DFT results

r2SCAN meta-GGA predicts that Ag2HgTcF8 in No. 10 has a zz component of the Ag electric-field-gradient tensor in its principal axis system of 2.82 ×10²¹ V/m², a ηQ(Ag) of 0.07, a zz component of the Tc electric-field-gradient tensor in its principal axis system of 3.08 ×10²¹ V/m², a ηQ(Tc) of 0.58, a magnitude of CQ(Tc) of 9.62 MHz and a position of the highest-frequency peak in the technetium NQR spectrum of 1.56 MHz.

r²SCAN+rVV10 gives GeV3OS4 in P-1 a crystallographic density Dx of 4.15 g cm⁻³, a signed distance to the hull of all other phases (positive above) of 84 meV per atom, a cohesive energy of the solid of 5.06 eV atom⁻¹ and a density of states at the Fermi level of 0.13 per eV per atom.